Simulation summary

C28H18Br4CuF2N2O2 (space group C2) was studied in r2SCAN+rVV10, where its formation enthalpy equals -0.10 eV atom⁻¹. Within r2SCAN+rVV10, SrZn2Sb2 (space group P-3m1, No. 164) is found to have a real dielectric function ε_1(633 nm) of 21 and an Im(ε) at 633 nm of 6.8. cubic perovskite BaNpO3 was studied in r2SCAN+U, where its mean Bader basin volume V_Bader of Ba equals 25.6 Å³, its mean Bader basin volume V_Bader of Np equals 15.8 Å³ and its mean Bader basin volume V_Bader of O equals 15.4 Å³. Mg3Pt2Al (space group Fd-3m, No. 227) was studied in DFT (r2SCAN), where its ω_p equals 4.20 eV, its Fermi velocity v_F (rms) equals 6.11 ×10⁵ m/s and its bulk resistivity × electron mean free path equals 18.0 ×10⁻¹⁶ Ω m². Within DFT (r2SCAN), Ag2Zn3F8 (space group C2/m) is found to have a formation enthalpy of -2.10 eV atom⁻¹. Bi4V2O11 (space group P1, No. 1) was studied in r2SCAN shifted to the HSE06 gap + spin-orbit coupling, where its direct optical absorption onset E_onset at 1 μm⁻¹ equals 3.81 eV, its calculated onset energy in excess of the band gap E_g equals 0.03 eV, its direct optical absorption onset E_onset at 10 μm⁻¹ equals 4.00 eV, its α_dir(589 nm) equals 0.00 per μm and its maximum theoretical PV efficiency for a 0.5-micrometer-thick absorber (direct absorption only) equals 0.2 %. Within r2SCAN+rVV10, Cs2KSmCl6 (space group Fm-3m, No. 225) is found to have an atomic volume of 35.0 Å3/atom. Within DFT (r2SCAN), Au8Zn3Ga2 (space group Cmmm, No. 65) is found to have an ω_p of 6.90 eV, a Fermi velocity v_F (rms) of 10.7 ×10⁵ m/s, a bulk resistivity × electron mean free path of 11.7 ×10⁻¹⁶ Ω m², a minimum plasma frequency of 6.65 eV, a largest principal plasma frequency of 7.18 eV and a ρλ product along the best axis of 11.1 ×10⁻¹⁶ Ω m². Within DFT (r2SCAN), BaPtAl4Ge2 (space group R-3m, No. 166) is found to have a DOS at the Fermi level (SOC included) of 0.34 per eV per atom. samarium orthoferrite (SmFeO3) (space group R3c, No. 161) was studied in r2SCAN+U, with HSE06's ε∞, where its static relative permittivity equals 31.5. Cu2Al2S2TeSe (space group P1, No. 1) was studied in DFT (r2SCAN), where its calculated energy band gap equals 1.58 eV. Within DFT (r2SCAN), Dy2Cu(SO4)2(TeO3)2 (space group P-1, No. 2) is found to have an n-type DOS effective mass of 19 mₑ, a conduction band effective density of states N_c at 300 K of 2.1e+21 cm^-3, an energy separation to the next conduction band of the same spin of 2.11 eV, a valence-band density-of-states effective mass of 18 mₑ, a valence-band effective DOS at 300 K of 1.9e+21 cm^-3 and a spacing between the uppermost valence band and the next one of like spin of 0.29 eV. Within DFT (r2SCAN), AgAu8Ge2 (space group C2/m, No. 12) is found to have a DOS at the Fermi level (SOC included) of 0.31 per eV per atom. Within r2SCAN+rVV10, C20H36Sn2 (space group P-1, No. 2) is found to have an elastic modulus c24 of -0.3 GPa, an elastic modulus c25 of -1.8 GPa, an elastic modulus c26 of 2.0 GPa, an elastic modulus c34 of 0.8 GPa, an elastic modulus c35 of 0.8 GPa and an elastic modulus c36 of 0.2 GPa. LaGaAs2 (space group Cmc21) was studied in DFT (r2SCAN), where its ε_∞ equals 14.91, its min. optical phonon freq. (Γ point) equals 44 cm⁻¹, its maximum phonon frequency ω_max at Γ (with NAC) equals 286 cm⁻¹ and its mean polar phonon frequency equals 92 cm⁻¹. La3TiAl8 (space group R3m) was studied in DFT (r2SCAN), where its mean Bader basin volume V_Bader of La equals 23.0 Å³, its mean Bader basin volume V_Bader of Ti equals 16.4 Å³ and its mean Bader basin volume V_Bader of Al equals 20.9 Å³.